LuBiO2 (No. 166) (temperature: 600 K) was studied in r²SCAN, where its third-order anharmonic force in classically sampled thermal configurations as a percent of the harmonic force equals 27, its percent of heat-carrying phonon scattering due to four-phonon processes equals 19 and its Wigner coherence term as a percentage of total κL equals 8.
Within r²SCAN, VMoC (No. 156) is found to have a Vzz at the V nucleus of -1.61 ×10²¹ V/m², an electric field gradient asymmetry η at the vanadium nucleus of 0.00, a magnitude of e²qQ/h at the V site of 2.02 MHz, a highest nuclear quadrupole resonance frequency of vanadium of 0.432 MHz, a Vzz at the Mo nucleus of -3.02 ×10²¹ V/m² and an electric field gradient asymmetry η at the molybdenum nucleus of 0.00.
Within r²SCAN, glassy Fe69Co18Y13 (remark: a learned potential made the glass) is found to have a harmonic specific heat at 100 K of 0.242 J g⁻¹ K⁻¹, a harmonic specific heat at 150 K of 0.316 J g⁻¹ K⁻¹, a harmonic specific heat at 200 K of 0.352 J g⁻¹ K⁻¹, a harmonic specific heat at 250 K of 0.371 J g⁻¹ K⁻¹, a harmonic specific heat at room temperature of 0.382 J g⁻¹ K⁻¹ and a harmonic specific heat at 400 K of 0.394 J g⁻¹ K⁻¹.
Within HSE06, MnB2I8 (No. 12) is found to have a calculated Eg of 3.12 eV.
Ir2Sb2TeS (No. 4) was studied in HSE06, where its ρ equals 10.77 g/cc, its nearest-neighbor distance averaged over all atoms equals 2.550 Å, its lattice parameter a equals 6.232 Å, its cell length b equals 6.241 Å, its c lattice constant equals 6.243 Å and its interaxial angle β in the conventional cell equals 91.38 °.
Within r²SCAN, Y4IrSeS2 (No. 10) is found to have a plasma energy ħω_p of 3.07 eV, an RMS Fermi velocity of 3.53 ×10⁵ m/s, a bulk resistivity × electron mean free path of 19.9 ×10⁻¹⁶ Ω m², a ħω_p,min of 2.95 eV, a plasma frequency along the direction where it is highest of 3.15 eV and a resistivity–mean free path product along the best axis of 18.3 ×10⁻¹⁶ Ω m².
Ba2SnGe (C2) was studied in PBEsol, where its DOS within ~0.4 eV of EF equals 0.493 states/eV per atom.
Pb3CdSe4 (No. 123) (biaxial ε∥ = -2%, (100) plane) was studied in r2SCAN-L (remark: doubtful: so small a gap may close between the k-points), where its calculated Eg equals 0.06 eV.
Within HSE06, Cu3O (No. 162) (at 12 GPa) (remark: doubtful) is found to have a calculated Eg of 0.27 eV.
Within r²SCAN, the (210) facet of Cs8Pt (No. 87) is found to have a work function Φ of 1.97 eV.
Ac2NCl3 (No. 72) was studied in r2SCAN+rVV10, where its incompressibility equals 41 GPa.
Within r²SCAN, alpha-BaZr(PO4)2 (No. 12) is found to have an E_form of -3.08 eV atom⁻¹.
Within r2SCAN+rVV10, AgSc2O2(PO4) (No. 2) is found to have a ρ of 4.63 g/cc, an energy above the convex hull of competing phases of 93 meV atom⁻¹ and an E_coh of 6.08 eV atom⁻¹.
Within r²SCAN, Cd2OS (No. 8) is found to have an electron DOS effective mass of 0.11 m0, an effective density of states in the conduction band at room temperature of 9.6e+17 per cm³, a CB1–CB2 separation of 2.41 eV, a hole effective mass mp* of 0.89 m0, a hole density-of-states effective mass of 2.2 m0 and a valence band effective density of states Nv at room temperature of 8.4e+19 per cm³.
Within r²SCAN, Co4Ga (No. 87) (-3.6% equibiaxial strain in (001), other strain components zero) (remark: doubtful) is found to have an orbital contribution to the magnetic moment of the most magnetic element of 0.061 μ_B, a strain energy of 39.77 meV atom⁻¹ and a mean biaxial stress (tension positive) of -17.13 GPa.
Fe3Ga2 (R-3m) was studied in r²SCAN, where its ρ equals 7.44 g/cc, its energy above the convex hull of competing phases equals 64 meV atom⁻¹, its E_coh equals 3.99 eV atom⁻¹ and its electronic density of states at the Fermi level N(EF) equals 0.48 per eV per atom.